DFT results

- Au₂Rh₂O₇ (Fd-3m, #227): r2SCAN (remark: the magnetic order is undecided) total magnetic moment per atom 0.0 Bohr magnetons per atom
- Sc₂CoAl₈ (P4/mmm, #123): r2SCAN total magnetic moment per atom 0.0 Bohr magnetons per atom
- stannite-type Cu₂FeGeSe₄: r2SCAN total magnetic moment per atom 0.0 Bohr magnetons per atom
- Ge₃P₄ (I-42m, #121): r2SCAN total magnetic moment per atom 0.0 Bohr magnetons per atom
- ilmenite NaBiO3 (R-3): r2SCAN total magnetic moment per atom 0.0 Bohr magnetons per atom
- PbTcO3 (Fd-3m): r2SCAN total magnetic moment per atom 0.5 Bohr magnetons per atom
- GdBiO₃ (Cc, #9): r2SCAN (remark: the magnetic order is undecided) total magnetic moment per atom 0.5 Bohr magnetons per atom
- La₄Ag₂In₅ (P2/m, #10): r2SCAN total magnetic moment per atom 0.1 Bohr magnetons per atom
- RaLaCo₂O₅ (C2/m, #12): r²SCAN+U total magnetic moment per atom 0.1 Bohr magnetons per atom
- ScRuGa (Imma, #74): r2SCAN total magnetic moment per atom 0.0 Bohr magnetons per atom
- CoAg₂Cu (P4/mmm, #123), on the lattice of CoPt2Cu: PBEsol total magnetic moment per atom 0.4 Bohr magnetons per atom
- In2CrTe4 (P-3m1): r²SCAN+rVV10 total magnetic moment per atom 0.6 Bohr magnetons per atom
- CoMo (Pm-3m, #221): r2SCAN (remark: not the ground state) total magnetic moment per atom 1.2 Bohr magnetons per atom
- tungsten(VI) oxide (R3c, #161): r²SCAN+rVV10 total magnetic moment per atom 0.0 Bohr magnetons per atom
- RbCuVTe₃ (P2₁/m, #11): r²SCAN+rVV10 total magnetic moment per atom 0.0 Bohr magnetons per atom
- Sr₃Co₂O₅(OH)₂·2H₂O (C2, #5): r²SCAN+U+rVV10 total magnetic moment per atom 0.0 Bohr magnetons per atom